Computed values

InAlAsBi (Pmmn), on the lattice of InAlAsSb by HSE06 -> density of states within about 0.2 eV of the Fermi energy 0.299 states/eV per atom
tetragonal HfCo2SiB (I4mm) by r²SCAN -> number of 2p electrons per boron atom in filled states 2.7, boron 2p band centre (filled states only, Fermi level at zero) -4.07 eV
orthorhombic FeCoSi (Pnma), (001) facet by r²SCAN -> surface formation energy 1.89 J/m2
tetragonal InBiNb2O8 (I-4) by GAM -> CBM effective mass 1.39 m_e
rhombohedral SrMg2Ag2Sn2 (R-3m) by r²SCAN -> C_abs/V of a small sphere in water (400–700 nm) 10 μm²/μm³, C_abs/V of a small sphere in water (700–1350 nm) 4.6 μm²/μm³
Ba2Mn(BO3)2 (R-3m) by r²SCAN+U shifted to the HSE06 gap -> n⊥c (λ = 589 nm) 1.87, nc(589 nm) 1.78
tetragonal TaWGeSi3 (P4mm), neutral Si monovacancy (next to 1 Ge, 4 Si, 1 Ta and 4 W), calculated in a cell of 24 atoms by optB88-vdW -> density of states within about 0.4 eV of the Fermi energy 0.369 states/eV per atom
monoclinic LiBa2ReN4 (P21/m), at a temperature of 300 K by r²SCAN -> frequency at 50% cumulative lattice thermal conductivity 45 cm⁻¹, frequency at 90% cumulative lattice thermal conductivity 221 cm⁻¹
monoclinic Cu2Se (C2/m) by r²SCAN+rVV10 -> formation enthalpy -0.10 eV/atom; vs experiment: Cu2Se (phase not stated): formation enthalpy = -59.4 kJ/mol (298 K)
tetragonal Ta2NiPt (P4mm) by r²SCAN -> volume 15.5 Å³/atom
tetragonal BaRuZn2Ge (P4/mmm) by r²SCAN -> average net Bader charge per Ba atom 1.26 e, average net Bader charge per Ru atom -0.86 e, average net Bader charge per Zn atom -0.03 e, average net Bader charge per Ge atom -0.34 e
rhombohedral Na3GdCl6 (R3) by r²SCAN+rVV10 -> net magnetic moment μ 0.70 μ_B/atom
RuAl(110)/CdSnP2(110) by r²SCAN+rVV10 (remark: this method failed a lab check: work of separation) -> work of separation 2.63 J/m2
Na4P3 (Cmcm) by r²SCAN -> bulk modulus 30 GPa
monoclinic Nb3Pt4Al2 (C2/m) by r²SCAN -> modulus of rigidity (G) 82.2 GPa, Young's modulus E 220 GPa, Poisson ratio (ν) 0.34, mass density 13.1 g/cm3, bulk modulus (K) 223 GPa, universal elastic anisotropy (AU) 0.66
orthorhombic Hf2AlGe3 (Amm2), (100) facet, HfAlGe-terminated, with HfGe2 beneath and, on the other side, HfGe2-terminated, with HfAlGe beneath by r²SCAN -> avg. surface energy γs 1.53 J/m2, directionally averaged mean tensile surface stress f 1.7 N/m